DFT (r2SCAN) gives Mg3Al in I4/mmm a product of resistivity and electron mean free path along the least favourable axis of 9.38 ×10⁻¹⁶ Ω m². r2SCAN+U gives CuHBS3O12 in P-1 a convex hull distance ΔE_hull of 0.0 meV atom⁻¹ and a ρ of 2.91 g/cc. r2SCAN+rVV10 gives CaMgSnTe3 in P3m1 an atomic volume of 30.1 Å^3/atom. hybrid DFT (HSE06) predicts that Ag15GaSn7TcSe8S16 in P1 has a calculated lowest direct bandgap of 1.00 eV. r2SCAN+U gives YMg30CrO32 in P4/mmm an avg. Bader vol. (Y) of 11.0 Å3, an avg. Bader vol. (Mg) of 4.5 Å3, an avg. Bader vol. (Cr) of 11.2 Å3 and an avg. Bader vol. (O) of 14.3 Å3. r2SCAN+rVV10 gives CdS2O3·2H2O in P21/c an upper limit of the phonon spectrum of 3647 cm-1, a highest zone-centre LO frequency of 3647 cm-1, a DOS-weighted average phonon frequency ωav of 829 cm-1, a θD (from mean phonon frequency) of 1591 K, a maximum phonon gap of 1796 cm-1 and an energy of zero-point lattice vibrations of 154.2 meV atom⁻¹. r2SCAN+rVV10 with HSE06 band edges gives substitutional lanthanum on the barium site in BaMg5Bi4 in P-3m1 (at the defect's most favorable μ limit) an energy of formation for net charge +1 with the electron chemical potential at the VBM of -0.58 eV and an energy of formation for net charge 0 with the electron chemical potential at the VBM of 0.01 eV. DFT (PBEsol) gives LiNbO3-type MgTiO3 in R3c an optical transition energy (median) of 6.381 eV. DFT (r2SCAN) predicts that Zr2Co3 in Fdd2 has a Fermi-level DOS projected onto Zr 4d orbitals (per eV per Zr atom) of 0.79 and a Fermi-level DOS projected onto Co 3d orbitals (per eV per Co atom) of 0.71. DFT (r2SCAN) gives AuBe5-type UPt5 a ρ of 19.3 g/cc. r2SCAN shifted to the HSE06 gap predicts that Pd2RuF8 in C2/m has a calculated onset–gap separation (E_onset − E_gap) of 0.37 eV, a direct absorption edge (α = 10 μm⁻¹) of 3.05 eV, a direct absorption coefficient at 589 nm of 0.00 per μm and an ideal PCE at 0.5 μm absorber thickness (direct transitions only) of 7.9 %. DFT (r2SCAN) gives Sc2IrZn16 in R3m a reflectance dip wavelength of 500 nm and a reflectivity at the dip of 53 %.